First-principles data

Compound  Symmetry  Functional  Remark  Result
potassium copper tantalum selenide (K₂CuTaSe₄)  Fddd  r2SCAN+rVV10  -  total magnetic moment 0.00 μB/formula unit
NbTe₂ (niobium ditelluride)  R-3m  r2SCAN+rVV10  -  net magnetisation per formula unit 0.08 μB
V₂TiHfSe₂Te₆  P1  HSE06+D3(BJ)  another spin order may be lower  magnetic moment per formula unit 3.07 μB
Mn₃CuLa₄P₃O₄Te  P4/nmm  DFT (r2SCAN)  -  net magnetisation 0.00 μB per formula unit
TiCo₃Pt₅ intermetallic  Imm2  OFR2  another spin order may be lower  magnetic moment 5.58 μB per formula unit
yttrium chromium boride (Y₂CrB₂)  P4₂/mnm  DFT (PBE)  -  total spin moment 0.22 μB per formula unit
cesium indium gallium hydride (Cs₂InGaH₄)  Pmma  DFT (r2SCAN)  -  total magnetic moment per formula unit 0.00 μB
vanadium molybdenum tin telluride (VMoSn₃Te₁₀)  Cm  DFT (r2SCAN)  another spin order may be lower  total magnetic moment per formula unit 3.33 μB
molybdenum indium gallium oxide (Mo₂InGaO₈)  Imm2  WC  another spin order may be lower  total magnetic moment 1.84 μB per formula unit
lithium molybdenum oxide (Li₄MoO₄)  I4/m  DFT (LDA)  doubtful: the k-mesh, or the interpolation on it, may be too coarse; another spin order may be lower  net magnetisation 0.58 μB per formula unit
V₃FeCo₄ intermetallic  Im-3m  r2SCAN+rVV10  -  magnetic moment per formula unit 10.60 μB
TlCuMn2Te3  Cmme  r2SCAN+rVV10  -  net magnetisation per formula unit 0.00 μB
platinum titanium sulfide (PtTiS₄)  P4₁22  r2SCAN+rVV10  -  net moment per formula unit 0.00 μB
thallium cerium sulfide (TlCe₂S₆)  Immm  r2SCAN+rVV10  -  net magnetic moment 1.00 μB/formula unit
Ni₃Ru intermetallic  R-3m  r2SCAN+rVV10  another spin order may be lower  net magnetisation 2.54 μB per formula unit
silver gallium aluminum sulfide (AgGaAl₄S₈)  F-43m  DFT (r2SCAN)  -  magnetic moment 0.00 μB/formula unit